{"compound": "Ti2IrGa3", "space_group": "P63/mmc", "method": "r²SCAN", "volumetric mass density [g/cm³]": 8.91, "formation energy with respect to competing phases [meV atom⁻¹]": 19, "cohesive energy (E_coh) [eV atom⁻¹]": 4.82, "DOS(E_F) [per eV per atom]": 0.45}
{"compound": "Ca2Al2Te5", "space_group": "P-3m1", "system": "-0.8% biaxial strain in the (0001) plane", "method": "r2SCAN+D3(BJ)", "volume [Å³ per atom]": 32.3}
{"compound": "Ta3ZrW2", "space_group": "P4/mmm", "system": "under uniaxial strain of +3% in the [001] direction", "method": "HSE06", "lowest optical-branch frequency at the BZ center (negative for an imaginary mode) [1/cm]": 45.36}
{"compound": "KNbS4", "space_group": "C2/c", "method": "r2SCAN+rVV10", "out-of-plane (⊥ ab) electron effective mass m* [m0]": 0.36, "effective electron mass in the a direction [m0]": 1.1, "conduction-band effective mass along b [m0]": 1.7}